YSc6InN8 [R3m], neutral Sc vacancy (site 4 of 6), 48-atom cell, from the pure elements by DFT (PBEsol) -> formation energy 9.85 eV
Ba2RuAlO6 [R-3m], neutral Ru-on-Al antisite (site 1 of 2), 40-atom cell, from the pure elements by MACE-MPA-0 (machine-learned potential) (remark: not the ground state) -> formation energy 4.78 eV
CuIrGeS$_4$ [Imma, No. 74], neutral hydrogen in an interstitial position, 28-atom cell, from the pure elements by HSE06 hybrid DFT (remark: doubtful: it includes the strain energy of another functional's geometry) -> formation energy 1.54 eV
La4Ga3Sn [Pmm2], neutral La vacancy (next to 5 Ga and 2 Sn), 32-atom cell, from the pure elements by DFT (PBEsol) -> formation energy 3.05 eV
LaYAgZn [P4mm], neutral Ag interstitial, 32-atom cell, from the pure elements by rev-vdW-DF2 (remark: doubtful: it includes the strain energy of another functional's geometry) -> formation energy 1.61 eV
zinc indium sulfide, neutral vacant zinc site in a sheet, 28-atom cell, from the pure elements by DFT (PBEsol) -> formation energy 4.01 eV
Ba4BiP [P4/mmm], neutral Bi-on-Ba antisite, 24-atom cell, from the pure elements by WC (remark: doubtful: it includes the strain energy of another functional's geometry) -> formation energy -1.87 eV
Sr2Ni4AlGe3 [P-4m2], neutral Ge vacancy (4-fold site), 30-atom cell, from the pure elements by mBEEF (remark: doubtful: it includes the strain energy of another functional's geometry) -> formation energy 2.70 eV
ordered NbGa$_{1.5}$Al$_{1.5}$ [P-4m2, No. 115], neutral gallium-on-niobium antisite defect, 32-atom cell, from the pure elements by rSCAN (remark: doubtful: it includes the strain energy of another functional's geometry) -> formation energy 3.57 eV
BaTiV$_2$O$_8$ [P-3m1, No. 164], neutral vacant vanadium site, V-rich by r2SCAN meta-GGA -> formation energy 11.75 eV
Ga4B3As7 [Cm], neutral As vacancy (site 6 of 7), 42-atom cell, from the pure elements by DFT (PBEsol) (remark: doubtful) -> formation energy 1.78 eV
Au$_9$CuIn$_2$ [P4/mmm, No. 123], neutral indium-on-gold antisite defect (site 4 of 4), 24-atom cell, from the pure elements by HSE06 hybrid DFT (remark: doubtful: it includes the strain energy of another functional's geometry) -> formation energy -0.03 eV